r2SCAN run on CdGeO3 in C2/c finished: electrons per atom (filled shells, Cd 4d) = 9.9, band centre from the valence band top (filled shells, Cd 4d) = -6.00 eV, electrons per atom (filled shells, Ge 4s) = 0.5, band centre from the valence band top (filled shells, Ge 4s) = -7.36 eV, electrons per atom (filled shells, Ge 4p) = 1.0, band centre from the valence band top (filled shells, Ge 4p) = -4.15 eV
r2SCAN run on Ba2SnGe2 in Cmmm finished: electrons per atom (filled shells, Ba 5p) = 6.0, band centre from the Fermi level (filled shells, Ba 5p) = -13.84 eV, electrons per atom (filled shells, Sn 5s) = 1.7, band centre from the Fermi level (filled shells, Sn 5s) = -6.73 eV, electrons per atom (filled shells, Sn 5p) = 3.2, band centre from the Fermi level (filled shells, Sn 5p) = -1.52 eV
r2SCAN+U run on RbCeCoF6 in Imma finished: electrons per atom (filled shells, Co 3d) = 7.1, band centre from the valence band top (filled shells, Co 3d) = -3.60 eV, electrons per atom (filled shells, F 2p) = 5.6, band centre from the valence band top (filled shells, F 2p) = -5.21 eV
r2SCAN+rVV10 run on CsCdInTe3 in C2/c finished: electrons per atom (filled shells, In 5p) = 1.8, electrons per atom (filled shells, Te 5s) = 1.8, band centre from the valence band top (filled shells, Te 5s) = -10.30 eV, electrons per atom (filled shells, Te 5p) = 4.8, band centre from the valence band top (filled shells, Te 5p) = -1.53 eV
r2SCAN run on SrPt3P in Cmcm finished: electrons per atom (filled shells, Pt 5d) = 9.0, band centre from the Fermi level (filled shells, Pt 5d) = -3.62 eV, electrons per atom (filled shells, P 3p) = 3.6, band centre from the Fermi level (filled shells, P 3p) = -5.71 eV
r2SCAN run on CaAu4In in Cmmm finished: electrons per atom (filled shells, Au 5d) = 9.8, band centre from the Fermi level (filled shells, Au 5d) = -4.50 eV, electrons per atom (filled shells, In 5s) = 1.4, band centre from the Fermi level (filled shells, In 5s) = -5.90 eV, electrons per atom (filled shells, In 5p) = 2.5, band centre from the Fermi level (filled shells, In 5p) = -3.63 eV
r2SCAN+U run on CaCe(CO3)2F in C2/c finished: electrons per atom (filled shells, O 2p) = 4.8, band centre from the valence band top (filled shells, O 2p) = -5.14 eV, electrons per atom (filled shells, F 2p) = 5.5, band centre from the valence band top (filled shells, F 2p) = -5.87 eV
r2SCAN run on W6Mo5Fe in P-1 finished: electrons per atom (filled shells, W 5d) = 4.9, band centre from the Fermi level (filled shells, W 5d) = -3.03 eV, electrons per atom (filled shells, Mo 4d) = 5.2, band centre from the Fermi level (filled shells, Mo 4d) = -2.95 eV, electrons per atom (filled shells, Fe 3d) = 6.5, band centre from the Fermi level (filled shells, Fe 3d) = -3.07 eV
r2SCAN+rVV10 run on Cs3YBi2S6 in C2/m finished: electrons per atom (filled shells, Cs 5p) = 6.0, band centre from the valence band top (filled shells, Cs 5p) = -8.26 eV, electrons per atom (filled shells, Y 4d) = 1.7, electrons per atom (filled shells, Bi 6s) = 2.0, band centre from the valence band top (filled shells, Bi 6s) = -9.53 eV, electrons per atom (filled shells, Bi 6p) = 2.1
r2SCAN+rVV10 run on C8H4FN3O3 in P-1 finished: electrons per atom (filled shells, N 2p) = 3.0, band centre from the valence band top (filled shells, N 2p) = -5.44 eV, electrons per atom (filled shells, F 2p) = 5.3, band centre from the valence band top (filled shells, F 2p) = -6.04 eV
r2SCAN+rVV10 run on CH6Cl3HgN in P32 finished: electrons per atom (filled shells, C 2p) = 3.2, band centre from the valence band top (filled shells, C 2p) = -4.42 eV, electrons per atom (filled shells, Cl 3p) = 5.6, band centre from the valence band top (filled shells, Cl 3p) = -1.38 eV
r2SCAN run on ordered TiGe1.5Si0.5 in Pmma finished: electrons per atom (filled shells, Si 3p) = 2.7, band centre from the Fermi level (filled shells, Si 3p) = -4.42 eV
r2SCAN run on Hf3Zr2Ga3 in P6_3/mcm finished: electrons per atom (filled shells, Ga 4p) = 2.5, band centre from the Fermi level (filled shells, Ga 4p) = -2.00 eV
r2SCAN+rVV10 run on BiScBr6 in C2 finished: electrons per atom (filled shells, Bi 6s) = 2.0, band centre from the valence band top (filled shells, Bi 6s) = -9.29 eV, electrons per atom (filled shells, Bi 6p) = 2.0, electrons per atom (filled shells, Sc 3d) = 1.5, electrons per atom (filled shells, Br 4p) = 5.4, band centre from the valence band top (filled shells, Br 4p) = -1.62 eV
r2SCAN+rVV10 run on EuGa2Se2S2 in Cccm finished: electrons per atom (filled shells, Se 4p) = 4.5, band centre from the valence band top (filled shells, Se 4p) = -4.08 eV, electrons per atom (filled shells, S 3p) = 4.6, band centre from the valence band top (filled shells, S 3p) = -4.34 eV
r2SCAN run on TiMnGaC in P-3m1 finished: electrons per atom (filled shells, Ti 3d) = 2.8, band centre from the Fermi level (filled shells, Ti 3d) = -2.47 eV, electrons per atom (filled shells, Mn 3d) = 5.6, band centre from the Fermi level (filled shells, Mn 3d) = -2.99 eV, electrons per atom (filled shells, Ga 4s) = 1.2, band centre from the Fermi level (filled shells, Ga 4s) = -6.31 eV